{"compound": "TaIrGe", "space_group": "F-43m", "method": "PET-MAD-S 1.6 (machine-learned potential)", "unit cell volume [Å³]": 215.5, "number of formula units Z": 4}
{"compound": "Rb2ClBr", "space_group": "#123", "method": "DFT-PBE", "unit cell volume [Å³]": 162.0, "number of formula units Z": 1}
{"compound": "Sr3Cd2P4", "space_group": "#12", "method": "r2SCAN+D3(BJ)-ATM", "unit cell volume (Z = 2) [Å³]": 440.6, "volume per atom [Å³]": 24.48}
{"compound": "potassium tetrafluoroborate (KBF4)", "space_group": "#85", "method": "DFT-r2SCAN", "unit cell volume [Å³]": 155.6, "number of atoms in the cell": 12}
{"compound": "Fe3Ni", "space_group": "#65", "method": "PET-OMat-S (machine-learned potential)", "unit cell volume (8 atoms) [Å³]": 91.26}
{"compound": "Ti4Ru5Ge", "space_group": "P4/mmm", "method": "SevenNet-l3i5 (machine-learned potential)", "unit cell volume (Z = 1) [Å³]": 145.3, "volume per atom [Å³]": 14.53}
{"compound": "Ag2HgGeSe4", "space_group": "#121", "method": "DFT-HSE06", "unit cell volume (16 atoms) [Å³]": 370.3}
{"compound": "BeTiN2", "space_group": "#164", "method": "r2SCAN+rVV10", "unit cell volume [Å³]": 77.84, "number of atoms in the cell": 8}
{"compound": "GeTe", "space_group": "P63/mmc", "method": "DFT (LDA)", "unit cell volume (Z = 2) [Å³]": 103.4, "volume per atom [Å³]": 25.84}
{"compound": "NaLi3C2O6", "space_group": "C2/m", "method": "DFT-PBE", "unit cell volume [Å³]": 276.8, "number of formula units Z": 2}
{"compound": "Li2BiSbSe4", "space_group": "P2/m", "method": "DFT-PBEsol", "unit cell volume (Z = 1) [Å³]": 183.2, "volume per atom [Å³]": 22.90}
{"compound": "Sr2MgMoO6", "space_group": "I4/m", "method": "r2SCAN+rVV10", "unit cell volume (20 atoms) [Å³]": 243.4}